DFT results

Formula  Symmetry  System  Theory  Remark  Result
Hf2CoZnGe2  P3m1  -  HSE  -  formation energy from the elements -0.40 eV atom⁻¹
wurtzite SiGe  P63mc  -  WC  -  softest optical mode frequency at q = 0 (negative if unstable) 65.46 cm^-1
Sr2Mg17  P63/mmc  (10-10) surface, ending in half a plane of Mg over 2 Mg and, on the other side, ending in half a plane of Mg over SrMg6  r²SCAN  -  mean surface energy γ 0.78 J m-2; average tensile surface stress (τ11 + τ22)/2 0.3 N/m
La2MgZnS5  Cmc2_1  holes  HSE06 + spin-orbit coupling  -  highest power factor normalised by the relaxation time at 300 K with a Seebeck coefficient of magnitude no less than 100 microvolts per K 6.8 ×10¹⁰ W/(m K² s)
Ag2P2O7  C2/m  (110) surface, ending in 2 O over Ag, from the bulk band edges  r²SCAN  -  surface electron affinity χ 6.08 eV
Zr4PdPt  P4/mcc  -  r²SCAN  -  Re εr at 633 nm wavelength -6.2; absorptive part ε2 of the complex permittivity for 633 nm light 22
IrTe2S6  C2/m  -  r²SCAN+rVV10  -  plasma frequency 1.64 eV; Fermi velocity vF (rms) 3.43 ×10⁵ m/s; ρλ 65.0 ×10⁻¹⁶ Ω m²; plasma frequency along the direction where it is lowest 1.04 eV; largest principal plasma frequency 2.20 eV; ρλ product along the best axis 36.0 ×10⁻¹⁶ Ω m²
amorphous aluminum niobium magnesium hafnium oxide (Al0.38Nb0.3Mg0.18Hf0.14O1.78)  -  -  r²SCAN+rVV10  a learned potential made the glass  dielectric constant (electronic part) 3.66; ε_static 13.3
Rb2NaRhCl6  P-3m1  (11-20) surface, 10.4 Å film  SG4  -  VBM depth below vacuum 5.50 eV
VRh2  Cmcm  -  r²SCAN  -  incompressibility 242 GPa
2H-MoS2  -  W–vacancy defect pair (W_Mo–V_Mo)  HSE  W_Mo–v_Mo(-3) may not be converged  (-2/-3) level relative to the valence band maximum 1.29 eV; (-2/-3) level's depth below the conduction band minimum 0.14 eV
Na3Mn2UTe6  C2/m  -  HSE  -  computed minimum direct energy gap 0.52 eV